Calculated properties

crystal; space group; functional; remark; result
orthorhombic GaHfV; Imma; DFT-PBEsol; -; volume of the conventional unit cell (12 atoms) 192.4 Å³
Sc2Mg2Zr4Nb2Al9; P-6m2; DFT (r2SCAN); -; unit cell volume (Z = 1) 350.7 Å³
hexagonal LuRbTe2; P63/mmc; r2SCAN+rVV10; -; "unit cell volume 283.5 Å³; number of atoms in the cell 8"
Ir5Ni; P4/mmm; DFT-PBEsol; -; unit cell volume (Z = 1) 80.80 Å³
tetragonal Ag2Ba2O2Te2Zn; I4/mmm; LDA+U; -; cell volume V (18 atoms) 366.3 Å³
tetragonal cobalt monoboride; I41/amd; DFT-PBEsol; -; "cell volume 121.6 Å³; number of atoms in the cell 16"
tetragonal S2SeTeZn4; P4/mmm; SevenNet-0 (machine-learned potential); -; "unit cell volume 155.4 Å³; number of atoms in the cell 8; volume per atom 19.42 Å³"
rhombohedral CHfSiW; R3m; DFT-PBEsol; -; "cell volume (hexagonal axes, Z = 3) 168.0 Å³; volume per atom 14.00 Å³"
orthorhombic BeCdSe2; Pna21; DFT-PBEsol; -; "unit cell volume 347.1 Å³; number of atoms in the cell 16"
orthorhombic AlBaInPo4; I222; SOGGA; -; unit cell volume (14 atoms) 509.4 Å³
orthorhombic SZO; Imma; DFT-PBE; doubtful; unit cell volume (20 atoms) 282.5 Å³
orthorhombic GeTaV; Imma; DFT-PBEsol; -; unit-cell volume (12 atoms) 176.8 Å³
RbFe(O2)(S2O6); P2/m; r2SCAN+U; -; "unit-cell volume 178.8 Å³; number of formula units Z 1"
chalcopyrite As2BeGe; -; DFT-PBEsol; -; "cell volume 315.4 Å³; number of formula units Z 4; volume per atom 19.71 Å³"
triclinic C13H15N5O2S; P-1; r2SCAN+rVV10; -; volume of the conventional unit cell (Z = 2) 681.8 Å³
monoclinic Ca2Cl3O2; C2/m; SevenNet-l3i5 (machine-learned potential); -; "unit cell volume 327.1 Å³; number of formula units Z 2"
trigonal MgO3Zn2; P3m1; DFT-PBEsol; -; unit cell volume (12 atoms) 141.8 Å³
hexagonal Cu5Lu6NiSi6; P-62m; DFT (r2SCAN); -; "unit cell volume 311.2 Å³; number of atoms in the cell 18"
monoclinic O6RuSnSr2; C2/m; optB88-vdW; -; "unit cell volume (Z = 2) 264.7 Å³; volume per atom 13.23 Å³"
Ba3MgO4; Pmmm; DFT (r2SCAN); -; "unit-cell volume (8 atoms) 148.6 Å³; volume per atom 18.58 Å³"
tetragonal Hf2La2O5Se2; I4/mmm; MACE-MPA-0 (machine-learned potential); -; unit-cell volume (Z = 2) 415.4 Å³
monoclinic AgO2Sb; C2/m; AM05; -; unit cell volume (Z = 4) 276.8 Å³
triclinic AgF6Sn; P-1; DFT-PBEsol; doubtful; "conventional cell volume 123.3 Å³; number of atoms in the cell 8"
CsRb3Hf4Ge3O16; P1; r2SCANh; -; "unit cell volume (Z = 1) 562.7 Å³; volume per atom 20.84 Å³"